First-principles data

Task: estimate the PBEsol result for SiSn in P3m1.
Answer: unit cell volume 160.6 Å³ and number of formula units Z 3